Calculated properties

We ran DFT (r2SCAN) on intermetallic TiNbPd (#164) and found that its energy above the convex hull is 67 meV/atom, its atomization energy per atom is 5.38 eV/atom, its Fermi-level density of states is 0.85 per eV per atom, its γ_band is 5.97 mJ/(mol K²) and its ρ_calc is 8.52 g cm⁻³. We ran DFT (r2SCAN) on eta-Cu2In (#194) and found that its energy above the convex hull is 104 meV/atom, its atomization energy per atom is 3.33 eV/atom, its Fermi-level density of states is 0.18 per eV per atom, its γ_band is 1.26 mJ/(mol K²) and its ρ_calc is 9.00 g cm⁻³.